Simulation summary

K6Mg5(CO3)8 in R-3
functional: r2SCAN+rVV10
unit-cell volume (hexagonal axes, 129 atoms): 1445 Å³

Ni2Pd3Au in P4mm
functional: r2SCAN meta-GGA
unit-cell volume (Z = 1): 83.76 Å³

D022 TaAl3
functional: SevenNet-l3i5 (machine-learned potential)
unit-cell volume: 127.6 Å³
number of atoms in the cell: 8

LiMg2AlSe4 in Pc
functional: r2SCAN meta-GGA
unit-cell volume: 395.5 Å³
number of formula units Z: 2

BaAuO2 in C2/m
functional: HSE06 hybrid DFT
unit-cell volume (Z = 4): 288.3 Å³

CsRbPaF7 in Cmme
functional: r2SCAN+rVV10
unit-cell volume: 846.8 Å³
number of formula units Z: 4

SiSn in P-3m1
functional: HSE06 hybrid DFT
unit-cell volume (8 atoms): 216.0 Å³

NaTaO3 in Fd-3m
functional: r2SCAN meta-GGA
unit-cell volume: 1126 Å³
number of formula units Z: 16

TiPd3Si3 in P21/m
functional: r2SCAN meta-GGA
unit-cell volume (Z = 4): 422.8 Å³

GdMn2H6 in F-43m
functional: r2SCAN meta-GGA
unit-cell volume (Z = 4): 300.2 Å³

GaSc2N3 in Amm2
functional: DFT (PBEsol)
unit-cell volume (24 atoms): 299.6 Å³
volume per atom: 12.48 Å³

Sr3Pt2Sb2IF in R3m
functional: r2SCAN+rVV10
unit-cell volume (hexagonal axes): 763.3 Å³
number of atoms in the cell: 27

TiTa in Cmmm
functional: DFT (PBEsol)
unit-cell volume (4 atoms): 68.12 Å³

Au5Pd in R32
functional: SevenNet-l3i5 (machine-learned potential)
unit-cell volume (hexagonal axes): 317.9 Å³
number of atoms in the cell: 18

Ba5Al5Bi in P-6m2
functional: r2SCAN meta-GGA
unit-cell volume: 360.6 Å³
number of atoms in the cell: 11

RaFeO2Br in Cmcm
functional: r2SCAN+U
unit-cell volume: 469.8 Å³
number of atoms in the cell: 20
volume per atom: 23.49 Å³

Ba2AgC in C2
functional: r2SCAN meta-GGA
unit-cell volume (Z = 4): 561.0 Å³

ordered LiScS0.5Te1.5 in C2
functional: MACE-MPA-0 (machine-learned potential)
unit-cell volume (16 atoms): 501.4 Å³
volume per atom: 31.34 Å³

cubic SrHfO3 in Pm-3m
functional: vdW-DF-C09
unit-cell volume (Z = 1): 69.45 Å³

TaV3Cu2 in P-1
functional: DFT (PBEsol)
unit-cell volume (12 atoms): 159.5 Å³

Ba2VO4 in P21/c
functional: r2SCAN+U
unit-cell volume (Z = 4): 485.2 Å³
volume per atom: 17.33 Å³

Mg2Zn3O5 in I-4m2
functional: vdW-DF-cx
unit-cell volume (20 atoms): 242.4 Å³
volume per atom: 12.12 Å³

FePt in Pm-3m
functional: DFT (PBEsol)
remark: not the ground state
unit-cell volume (2 atoms): 27.55 Å³

BaCaMgAs2 in Cmc21
functional: r2SCAN+rVV10
unit-cell volume: 559.0 Å³
number of formula units Z: 4

K3BrCl2F6 in C2/m
functional: r2SCAN meta-GGA
unit-cell volume: 556.4 Å³
number of formula units Z: 2

ordered In0.5Al0.5N in R-3m
functional: DFT (PBE)
unit-cell volume (hexagonal axes, 12 atoms): 128.4 Å³
volume per atom: 10.70 Å³

PbHg3Te4 in P-43m
functional: r2SCAN meta-GGA
unit-cell volume (Z = 1): 309.7 Å³

HgZn2BeTe4 in I-42m
functional: r2SCAN+rVV10
unit-cell volume: 446.4 Å³
number of formula units Z: 2

LaScO3 in R-3
functional: DFT-LDA
unit-cell volume (hexagonal axes, 30 atoms): 410.9 Å³

GeVF5 in C2/c
functional: r2SCAN+U
unit-cell volume: 394.5 Å³
number of atoms in the cell: 28

V2CoC in R3m
functional: r2SCAN meta-GGA
unit-cell volume (hexagonal axes, Z = 3): 130.5 Å³

InGaO2 in Amm2
functional: r2SCAN meta-GGA
unit-cell volume: 472.3 Å³
number of atoms in the cell: 32
volume per atom: 14.76 Å³